First-principles data

When NiPd2Sn6 (P21/c) is calculated with r²SCAN, the plasma frequency is 4.13 eV, the rms Fermi velocity is 6.08 ×10⁵ m/s, the resistivity times mean free path is 18.8 ×10⁻¹⁶ Ω m², the lowest plasma frequency is 3.73 eV, the highest plasma frequency is 4.68 eV and the resistivity times mean free path along best axis is 15.4 ×10⁻¹⁶ Ω m². We ran r²SCAN on tetragonal GaZn₃Ag₄La₂ (#115) and found that its plasma frequency is 3.93 eV, its rms Fermi velocity is 4.23 ×10⁵ m/s, its resistivity times mean free path is 14.6 ×10⁻¹⁶ Ω m², its lowest plasma frequency is 2.99 eV, its highest plasma frequency is 4.32 eV and its resistivity times mean free path along best axis is 11.9 ×10⁻¹⁶ Ω m². When cubic AlNb₆Sb (#200) is calculated with r²SCAN, the plasma frequency is 3.18 eV, the rms Fermi velocity is 2.50 ×10⁵ m/s, the resistivity times mean free path is 13.7 ×10⁻¹⁶ Ω m² and the spin polarisation of current is -30 %. We ran r²SCAN on parkerite-type Bi₂Pd₃Se₂ and found that its plasma frequency is 3.46 eV, its rms Fermi velocity is 6.02 ×10⁵ m/s, its resistivity times mean free path is 26.4 ×10⁻¹⁶ Ω m², its lowest plasma frequency is 2.94 eV, its highest plasma frequency is 3.89 eV and its resistivity times mean free path along best axis is 21.6 ×10⁻¹⁶ Ω m².